FrTe3Se in P-1, #2 / r²SCAN+rVV10 / average volume per atom: 40.3 Å³/atom